When cubic MgRhPdZn (F-43m) is calculated with DFT-PBEsol, the average volume per atom is 14.0 A^3/atom. When electrons as charge carriers in monoclinic C14H16N14Zn (C2/m) is calculated with r²SCAN+SOC, the thermoelectric power at 600 K and a carrier density of 1e+18 cm⁻³ is -672 μV/K, the thermoelectric power at 600 K and a carrier density of 1e+19 cm⁻³ is -474 μV/K, the thermoelectric power at 600 K and a carrier density of 1e+20 cm⁻³ is -277 μV/K and the thermoelectric power at 600 K and a carrier density of 1e+21 cm⁻³ is -93 μV/K. We ran DFT-r2SCAN on orthorhombic LaPdIn2 (Cmcm) and found that its ρλ along the worst axis is 18.1 ×10⁻¹⁶ Ω m². We ran DFT-PBEsol on tetragonal GdCo2Ge2 (I4/mmm) (+3% shear strain between [001] and [100]) (remark: doubtful: the result may have an error that comes from the set-up or the analysis) and found that its largest local spin magnetic moment μ_spin is 7.027 Bohr magnetons. We ran r²SCAN+SOC on electrons as charge carriers in rhombohedral Sr3CaPtO6 (R-3c) and found that its maximum power factor divided by relaxation time at 300 K is 20 ×10¹⁰ W/(m K² s), its maximum power factor divided by relaxation time at 600 K is 24 ×10¹⁰ W/(m K² s) and its maximum power factor divided by relaxation time at 900 K is 23 ×10¹⁰ W/(m K² s). When monoclinic Na2TlInBr4 (P2/m) (-3% uniaxial strain along [100]) is calculated with DFT (LDA), the average volume per atom is 28.4 A^3/atom. When tetragonal HfTaVO6 (P42nm) (at 300 K) is calculated with r²SCAN+U, the intragrain lattice thermal conductivity along a for a grain size of 100 nm is 6.1 W/mK, the phonon thermal conductivity in the b direction inside one 100 nm grain is 6.1 W/mK and the c-axis κ_ph within one 100 nm crystallite is 4.6 W/mK. When monoclinic K3Ca2OsO6 (C2/m) is calculated with DFT-r2SCAN, the Curie-Weiss temperature θ_CW is -40 K. We ran r²SCAN+rVV10 on monoclinic RbK3Na2Cl6 (C2/m) and found that its ⟨q_Bader⟩(Rb) is 0.83 e, its ⟨q_Bader⟩(K) is 0.85 e, its ⟨q_Bader⟩(Na) is 0.89 e and its ⟨q_Bader⟩(Cl) is -0.86 e. When tetragonal Ba6InGaO10 (I-42m) (-1.5% biaxial strain in the (001) plane) is calculated with DFT-PBEsol, the lowest optical phonon frequency at Γ (imaginary shown as negative) is -32.83 cm^-1. When monoclinic Sr2NpVO6 (P21/c) is calculated with DFT-r2SCAN, the calculated direct gap E_g^dir is 0.39 eV and the calculated band-gap energy (incl. SOC) is 0.27 eV. When monoclinic Sr2V3O9 (P21/c) is calculated with r²SCAN+U and HSE06, the largest ω_LO among the polar modes is 978 cm^-1. We ran DFT-r2SCAN on BaSiTeO6 (P312) (remark: without LO-TO splitting) and found that its highest optical phonon frequency at Γ is 747 cm^-1. When monoclinic BaMgAu2Zn (C2) is calculated with PET-OMat-S (machine-learned potential), the bulk modulus K is 47 GPa. When hexagonal HfTiPd4Al2(11-20) (P-6m2) (8.4 Å film) is calculated with DFT-HSE06, the vacuum work function is 4.45 eV. When a magnesium self-interstitial (Mg_i) in orthorhombic Rb4Mg3H10 (Cmce) (in equilibrium with the phases into which the crystal would decompose) is calculated with r²SCAN with HSE06 band edges (remark: further charges may be stable), the ΔE_f(q = +2) with the Fermi energy at the VBM is -2.99 eV, the ΔE_f(q = +1) with the Fermi energy at the VBM is 0.01 eV and the ΔE_f(q = 0) with the Fermi energy at the VBM is 3.05 eV. We ran r²SCAN+rVV10 shifted to the HSE06 gap on triclinic C12H9AuCl3N3 (P-1) and found that its calculated optical absorption onset relative to E_g is 0.18 eV, its direct absorption edge (α = 10 μm⁻¹) is 3.54 eV, its direct absorption coefficient at 589 nm is 0.00 per μm and its ideal solar cell efficiency η (thickness L = 0.5 μm, direct absorption) is 5.9 %. We ran r²SCAN+rVV10 on Fm-3m TiN(100) on F-43m HfPdSn(100) (remark: this method failed a lab check: work of separation) and found that its work of separation is 1.33 J/m2. We ran r²SCAN+rVV10 on rhombohedral Na3Al13Te20 (R3) and found that its crystallographic density D_x is 4.43 g/cm^3, its formation energy ΔE_cp relative to the most competing phases is 29 meV atom⁻¹ and its cohesive energy is 3.45 eV atom⁻¹. When a-SiO2-Al2O3 (molar ratio 80.2:19.8) is calculated with r²SCAN+rVV10 (remark: a learned potential made the glass), the minimum thermal conductivity at 300 K (Cahill-Pohl model) is 1.1 W/mK, the Cahill-Pohl minimum thermal conductivity at high temperature is 1.3 W/mK, the compressional wave velocity is 6.39 km/s and the S-wave velocity is 3.78 km/s. We ran DFT-PBEsol on tetragonal Mg2HfZr7Zn2 (I4mm) (+1% uniaxial strain along [001]) and found that its lowest optical phonon frequency at Γ (imaginary shown as negative) is 70.80 cm^-1. When NaBaScSi2O7 (P21/m) is calculated with DFT-r2SCAN, the high-frequency dielectric constant is 3.04, the ionic dielectric constant is 12.6, the index of refraction (n) is 1.74, the linear birefringence is 0.037, the sub-bandgap reflectance is 0.073 and the electronic polarizability α_e is 15.5 Å³ per formula unit. When monoclinic ordered Cs0.2Na0.8H (C2/m) is calculated with PET-MAD-S 1.6 (machine-learned potential), the Voigt–Reuss–Hill shear modulus is 12.90 GPa, the Young's modulus (Voigt–Reuss–Hill average) is 29.51 GPa, the highest Gamma-point phonon wavenumber of the calculated cell is 960.2 cm^-1, the Hill-averaged Poisson ratio is 0.144, the longitudinal sound velocity v_l (polycrystalline) is 3.820 km/s and the transverse elastic wave velocity in the polycrystal is 2.463 km/s. When tetragonal MgNiRh2N (P4/mmm) is calculated with DFT-r2SCAN, the real part of the dielectric constant at a wavelength of 633 nm is -8.6 and the imaginary dielectric function ε_2(633 nm) is 16. When MgZrIr2 (P4/mmm) is calculated with DFT-r2SCAN, the EFG tensor eigenvalue V_zz for Mg is -0.05 ×10²¹ V/m², the η_Q(Mg) is 0.00, the Mg quadrupolar coupling magnitude is 0.262 MHz, the highest nuclear quadrupole resonance frequency of magnesium is 0.079 MHz, the EFG tensor eigenvalue V_zz for Zr is 2.23 ×10²¹ V/m² and the η_Q(Zr) is 0.00. We ran DFT-r2SCAN on monoclinic MgIn2Ga3 (C2/c) and found that its ρλ along the worst axis is 12.1 ×10⁻¹⁶ Ω m². When tetragonal ZnBeO2(110) (I-42d) (outermost layer O, subsurface ZnBe, from the bulk band edges) is calculated with DFT-HSE06, the surface ionisation energy is 7.44 eV. We ran DFT-r2SCAN on tetragonal La2RuIr3Si4 (P-4m2) and found that its D(E_F) is 0.49 per eV per atom. When L10 TiGa (P4/mmm) is calculated with DFT-r2SCAN, the rms vibrational amplitude of titanium along a single axis at T = 298 K is 0.072 angstrom and the rms vibrational amplitude of gallium along a single axis at T = 298 K is 0.075 angstrom. We ran DFT-r2SCAN on CrMn2Ru (P4/mmm) and found that its interband imaginary permittivity ε″ at 3 eV is 24 and its interband imaginary permittivity ε″ at 5 eV is 11. We ran DFT-HSE06 on the (210) surface of rock-salt PbTe (Fm-3m) (ending in PbTe over PbTe, from the bulk band edges) and found that its conduction band minimum below the vacuum level is 3.68 eV. As measured, PbTe (Fm-3m) has a surface electron affinity of 4.6 eV. We ran DFT-r2SCAN on hexagonal Zn2BeN2 (P63/mmc) and found that its average volume per atom is 10.0 A^3/atom.